First-principles data

half-Heusler titanium nickel tin was studied in GW (G₀W₀@r2SCAN), where its Z factor at the valence band edge equals 0.70 and its quasiparticle weight at the conduction band minimum equals 0.69. Sr13Mn8O30 [#2] was studied in r2SCAN+U shifted to the HSE06 gap, where its long-wavelength limit of the optical refractive index n_∞ equals 2.26, its ε_inf equals 5.12, its RI at 589 nm equals 1.94, its static electronic birefringence equals 0.241, its 589 nm birefringence equals 0.361 and its optical absorption edge at 1 μm⁻¹ (direct transitions only) equals 1.54 eV. Within r2SCAN meta-GGA, YCoAs2 [P4/nmm] is found to have a distance between the nearest cobalt and arsenic atoms of 2.33 Å, a closest As–As contact distance of 2.78 Å and a distance between the nearest yttrium and arsenic atoms of 2.99 Å. molybdenum dioxide [#60] was studied in OFR2, where its computed electronic band gap equals 0.00 eV. Within r2SCAN+rVV10, Fm-3m NdSb(100) on I222 Ag2BaSnSe4(001) is found to have a smallest cross-interface atomic separation of 2.74 Å and a potential step due to the interface dipole of -0.979 eV. BaSi6 [#63] was studied in r2SCAN meta-GGA, where its λ_ep equals 0.64, its relative contribution of the three lowest phonon branches to λ equals 22 %, its superconducting critical temperature T_c equals 3.8 K, its anisotropic T_c equals 4.3 K, its McMillan T_c equals 4.5 K and its T_c^AD equals 4.6 K. Within r2SCAN meta-GGA, GeNb2O6 [#146] is found to have a largest thickness-shear coupling k² of 2.5 %, a largest effective e_31 of a substrate-clamped film of 0.88 C m⁻² and a highest figure of merit for piezoelectric energy harvesting of 1.6 GPa. Within CHGNet 0.3.0 (machine-learned potential), AuCu [#221] ((001) plane strained biaxially by -1.2%) is found to have an elastic strain energy of -0.087 meV atom⁻¹ and a ⟨σ_∥⟩ (tension positive) of 0.138 GPa.